DFT results

With r²SCAN, we obtain for the Nb-Pd-Cu compound NbPd$_{6}$Cu [Amm2] (+2% biaxial strain parallel to (010)) a longest distance from Pd to its first shell of neighbours of 2.961 Å and a strain normal to the (010) plane of -1.584 %.